Computed values

formula & symmetry & theory & N(E) within ~0.2 eV of E$_F$ [states/eV per atom] & ⟨v$_F$⟩ [10⁵ m/s] \\
\hline
Hf$_2$CN & No. 166 & rev-vdW-DF2 & 0.223 & 9.183 \\